DFT results

At the HSE06+D3 level, CsCdAlSb2 (#62) shows a cell volume per atom of 30.6 Å³/atom. According to DFT-HSE06, LaScSe2 (#123) has a calculated band gap Eg of 0.00 eV. According to r2SCAN+rVV10, NaBiMgCl6 (#163) has a Cl NQR frequency ν_NQR (highest line) of 9.17 MHz. According to r2SCAN+U+rVV10, Cs2NiBr5 (#107) has a cesium electric field gradient (Vzz) of 5.15 ×10²¹ V/m², an EFG asymmetry parameter η at the Cs site of 0.05, a Cs NQCC (absolute value) of 0.427 MHz, a Cs NQR frequency ν_NQR (highest line) of 0.092 MHz, a nickel electric field gradient (Vzz) of 3.15 ×10²¹ V/m² and an EFG asymmetry parameter η at the Ni site of 0.00.